First-principles data

Compound & Symmetry & System & Method & Remark & Result \\
\hline
lanthanum platinum aluminum germanide (La$_2$Pt$_4$AlGe$_3$) & No. 115 & Ba-for-La substitution (BaLa), 1 in 8 & hybrid DFT (HSE06) & - & density of states within about 0.4 eV of the Fermi energy 0.423 states/eV per atom \\
lithium niobate-type zinc metagermanate & - & In-for-Zn substitution (InZn), 1 in 8 & hybrid DFT (HSE06) & - & calculated maximum gap around the Fermi energy 3.086 eV; calculated energy gap between occupied and unoccupied states 0.000 eV \\
NbFeIrAl & F-43m & (110) surface, 6.4 Å film & optPBE-vdW & doubtful & workfunction 4.75 eV \\
a-In$_{16}$Se$_{73}$S$_{11}$ & - & - & r2SCAN+rVV10 & a learned potential made the glass; this method failed its lab check; its conductivities tend to be low & Allen–Feldman (AF) thermal conductivity at T = 300 K 0.151 W/m-K; thermal diffusivity a (T = 300 K) 0.111 mm²/s \\